First-principles data

crystal & symmetry & theory & photon energy hν at the 1 per micron onset of direct absorption [eV] & computed absorption onset energy minus bandgap [eV] & photon energy hν at the 10 per micron onset of direct absorption [eV] & direct-transition absorption coefficient α(589 nm) [per μm] & photovoltaic efficiency limit of a 0.5 μm film from direct optical transitions [%] \\
\hline
CoMoO3(SeO3)·H2O & P-1 & r2SCAN+U shifted to the HSE06 gap & 3.42 & 0.07 & 3.80 & 0.00 & 1.6 \\
triclinic C20H36Sn2 & P-1 & r2SCAN+rVV10 shifted to the HSE06 gap & 3.49 & 0.25 & 3.56 & 0.00 & 1.2 \\
orthorhombic NpMgPb2O8 & Cmmm & r2SCAN shifted to the HSE06 gap & 3.66 & 0.69 & 4.11 & 0.00 & 1.4 \\
C16H10I2O2 & C2/c & r2SCAN+rVV10 shifted to the HSE06 gap & 3.39 & 0.22 & 3.89 & 0.00 & 2.0 \\
trigonal Mo2GdFrO8 & P-3m1 & r2SCAN+U shifted to the HSE06 gap & 5.59 & 0.06 & 5.77 & 0.00 & 0.0 \\
triclinic Tl2U3O20I4 & P-1 & r2SCAN shifted to the HSE06 gap & 3.72 & 0.04 & 4.47 & 0.00 & 0.5 \\
rhombohedral Ag2TlAsCl6 & R3 & r2SCAN+rVV10 shifted to the HSE06 gap & 3.80 & 0.12 & 4.14 & 0.00 & 0.3 \\
Na3Li3CdCl8 & R-3m & r2SCAN shifted to the HSE06 gap & 5.95 & 0.32 & 6.66 & 0.00 & 0.0 \\
RbK2LaCl6 & R3 & r2SCAN+rVV10 shifted to the HSE06 gap & 6.85 & 0.09 & 6.89 & 0.00 & 0.0 \\
MgCl2·2H2O & C2/m & r2SCAN+rVV10 shifted to the HSE06 gap & 7.03 & 0.07 & 7.79 & 0.00 & 0.0 \\
monoclinic MnZn2I6 & C2/m & r2SCAN+U+rVV10 shifted to the HSE06 gap & 3.45 & 0.54 & 4.18 & 0.00 & 2.0 \\
AgBi2SbO6 & R3 & r2SCAN shifted to the HSE06 gap & 3.99 & 0.09 & 4.04 & 0.00 & 0.0 \\
monoclinic C6H7NO3 & P2_1/m & r2SCAN+rVV10 shifted to the HSE06 gap & 4.45 & 0.22 & 4.94 & 0.00 & 0.0 \\
cotunnite-type SrH2 & - & r2SCAN shifted to the HSE06 gap & 4.92 & 0.75 & 4.99 & 0.00 & 0.0 \\
orthorhombic Ta3InO9 & Pnma & r2SCAN shifted to the HSE06 gap & 4.28 & 0.44 & 4.94 & 0.00 & 0.0 \\
trigonal PuNaKF6 & P-31c & r2SCAN shifted to the HSE06 gap & 6.91 & 2.94 & 7.46 & 0.00 & 0.0 \\